{"compound": "Cs2HoTmO4", "space_group": "No. 164", "method": "r2SCAN", "remark": "4f levels left out", "energy above the hull (EAH) [meV per atom]": 1, "volumetric mass density [g/cm^3]": 7.67}
{"compound": "dhcp Pd", "system": "ε_[11-20] = +1.6%, uniaxial", "method": "PBEsol", "remark": "without LO-TO splitting", "highest phonon wavenumber at q = 0 (without LO–TO splitting) [cm-1]": 230}
{"compound": "LiZrPtAl", "space_group": "No. 216", "method": "r2SCAN", "energy above the hull (EAH) [meV per atom]": 0.0, "cohesive energy [eV per atom]": 5.10, "volumetric mass density [g/cm^3]": 8.38, "ΔHf (incl. SOC) [eV per atom]": -0.965}
{"compound": "Au2NiIn", "space_group": "No. 139", "method": "PET-OMat-S (machine-learned potential)", "frequency of the lowest Γ-point optical mode (negative values denote imaginary frequencies) [cm-1]": 57.04}
{"compound": "Cs2SrCoF6", "space_group": "No. 225", "method": "r2SCAN+U shifted to the HSE06 gap", "direct-transition absorption onset at α = 10 × 10⁴ cm⁻¹ [eV]": 8.06, "α_direct at λ = 589 nm [per μm]": 0.00, "maximum theoretical PV efficiency for a 0.5-micrometer-thick absorber (direct absorption only) [%]": 0.0}
{"compound": "HgP2", "space_group": "No. 33", "system": "600 K", "method": "r2SCAN", "median group velocity of heat-carrying phonons [km s⁻¹]": 1.8}
{"compound": "Sr2TaN3", "space_group": "Cmc21", "system": "electrons", "method": "HSE06 + spin-orbit coupling", "maximum power factor divided by relaxation time at 300 K with a Seebeck coefficient magnitude of at least 100 μV/K [×10¹⁰ W/(m K² s)]": 3.0, "maximum power factor divided by relaxation time at 600 K with a Seebeck coefficient magnitude of at least 100 μV/K [×10¹⁰ W/(m K² s)]": 8.2}
{"compound": "Rb2ThPuTe4", "space_group": "No. 10", "method": "r2SCAN+rVV10", "largest local spin moment inside an integration sphere [μB]": 5.34}